Within r²SCAN, Sc2VCo3 (R-3m) is found to have a B<sub>0</sub> of 162 GPa.